DFT results

[PBEsol with spin–orbit coupling] cubic Au2HfIn [Fm-3m]: ħΩ_p = 5.6 eV, RMS Fermi speed = 0.88 ×10⁶ m/s, electronic density of states N(EF) for both spin directions = 0.29 per eV per atom, EPC constant λ = 0.51, transport EPC parameter = 0.57, median phonon energy weighted by α_tr²F(ω)/ω = 5.7 meV
[r2SCAN] monoclinic Rb3TlIn2O6 [C2/m]: electron effective mass m* = 0.33 mₑ
[r2SCAN+rVV10 with HSE06 band edges] orthorhombic ZnBeTe2 [Pmn21], F(Te) defect, Wyckoff site 2a, x = 0, y = 0.39, z = 0.27: PL FWHM (300 K, hole capture, initial charge 0) = 0.49 eV
[HSE06 with spin–orbit coupling] Sr3W2O9 [R-3c], holes: peak thermoelectric power factor per relaxation time at 300 K = 6.7 ×10¹⁰ W/(m K² s), peak thermoelectric power factor per relaxation time at 600 K = 11 ×10¹⁰ W/(m K² s), peak thermoelectric power factor per relaxation time at 900 K = 12 ×10¹⁰ W/(m K² s)
[r2SCAN] tetragonal Cs3MnCl5 [I4/mcm], V(Cs)⁰ defect (10-fold site), 36-atom supercell: total spin moment ms of the cell = 19 Bohr magnetons, maximum local spin moment = 4.347 Bohr magnetons
[r2SCAN] orthorhombic BaSn [Cmcm]: plasma frequency = 1.67 eV, root mean square (RMS) electron velocity on the Fermi surface = 4.15 ×10⁵ m/s, ρλ = 81.3 ×10⁻¹⁶ Ω m², minimum plasma energy ħω_p = 0.79 eV, maximum plasma energy ħω_p = 2.23 eV, figure of merit ρλ along the optimal transport axis = 49.9 ×10⁻¹⁶ Ω m²
[r2SCAN+rVV10] monoclinic BaPuCl4 [C2/c]: volume magnetization μ0M = 0.41 T
[r2SCAN] rhombohedral BaCa2V2O8 [R-3], 300 K: median mean free path (MFP) of heat-conducting phonons = 6.1 nm, median vg of heat-carrying phonons = 2.5 km s⁻¹, median lifetime of the phonons responsible for heat conduction = 3.0 ps